cubic germanium monoselenide; PBEsol0; volume of the unit cell (8 atoms): 169.0 Å³; volume per atom: 21.13 Å³
Cr₃Ni₃Pd (space group Cmmm); r2SCAN meta-GGA; unit cell volume (28 atoms): 344.4 Å³; volume per atom: 12.30 Å³
K3TaSe3S (space group Cm); DFT (PBEsol); volume of the unit cell: 508.3 Å³; number of formula units Z: 2
BaPdBi₂ (space group Cmcm); PET-OMat-S (machine-learned potential); cell volume: 511.0 Å³; number of formula units Z: 4
Y₂NiAlGe₅ (space group Amm2); r2SCAN meta-GGA; unit cell volume: 345.8 Å³; number of atoms in the cell: 18
Rb₂Fe₂Ta₄O₁₃ (space group C2/m); PBE+U; cell volume V: 626.2 Å³; number of atoms in the cell: 42
NbMoSe (space group P4/nmm); r²SCAN+D4; unit cell volume (Z = 2): 111.4 Å³; volume per atom: 18.56 Å³
CsCd₄P₂As (space group P4/mmm); MACE-MPA-0 (machine-learned potential); cell volume (8 atoms): 226.3 Å³